Calculated properties

CaCuO2 (Cmcm, No. 63)
functional: PBEsol+DMFT
largest long-lived d-shell local moment in the paramagnetic state: 0.793 μB
highest instantaneous on-site magnetic moment of the d electrons: 0.921 μB

FeRhPd2 (P4/mmm, No. 123)
functional: PBEsol+DMFT
largest long-lived d-shell local moment in the paramagnetic state: 2.912 μB
highest instantaneous on-site magnetic moment of the d electrons: 3.051 μB

SrCu7O12 (Im-3, No. 204), neutral point defect v_Cu (4-fold site), calculated in a cell of 40 atoms
functional: PBEsol+DMFT
largest long-lived d-shell local moment in the paramagnetic state: 0.099 μB
highest instantaneous on-site magnetic moment of the d electrons: 0.951 μB

RuNi5Cu2 (P-6m2)
functional: PBEsol+DMFT
largest long-lived d-shell local moment in the paramagnetic state: 0.366 μB
highest instantaneous on-site magnetic moment of the d electrons: 1.547 μB
quasiparticle mass enhancement: 2.278

Cs2NiBr5 (I4mm, No. 107)
functional: PBEsol+DMFT
largest long-lived d-shell local moment in the paramagnetic state: 1.045 μB
highest instantaneous on-site magnetic moment of the d electrons: 1.399 μB

Ca2MnSnSe4 (P2/m, No. 10), neutral point defect v_Mn, calculated in a cell of 32 atoms
functional: PBEsol+DMFT
largest long-lived d-shell local moment in the paramagnetic state: 4.836 μB
highest instantaneous on-site magnetic moment of the d electrons: 4.852 μB

Ti6MoSb2 (P-62m, No. 189)
functional: PBEsol+DMFT
largest long-lived d-shell local moment in the paramagnetic state: 0.196 μB
highest instantaneous on-site magnetic moment of the d electrons: 1.741 μB
quasiparticle mass enhancement: 1.234

Ti6Co5Ir (Immm, No. 71)
functional: PBEsol+DMFT
largest long-lived d-shell local moment in the paramagnetic state: 0.539 μB
highest instantaneous on-site magnetic moment of the d electrons: 1.618 μB
quasiparticle mass enhancement: 1.658

Mn2CoGe (F-43m)
functional: PBEsol+DMFT
remark: doubtful: the result may owe much to the strain of another method's geometry
largest long-lived d-shell local moment in the paramagnetic state: 3.325 μB
highest instantaneous on-site magnetic moment of the d electrons: 3.528 μB

Co3PtAl2 (Cm, No. 8)
functional: PBEsol+DMFT
largest long-lived d-shell local moment in the paramagnetic state: 0.537 μB
highest instantaneous on-site magnetic moment of the d electrons: 1.514 μB
quasiparticle mass enhancement: 1.700

Fe6SnSi (R-3m, No. 166)
functional: PBEsol+DMFT
largest long-lived d-shell local moment in the paramagnetic state: 2.324 μB
highest instantaneous on-site magnetic moment of the d electrons: 2.594 μB

La2RuIr3 (P6_3/mmc, No. 194), (10-10) surface, 4.7 Å thick film
functional: PBEsol+DMFT
largest long-lived d-shell local moment in the paramagnetic state: 0.255 μB
highest instantaneous on-site magnetic moment of the d electrons: 1.592 μB
quasiparticle mass enhancement: 1.089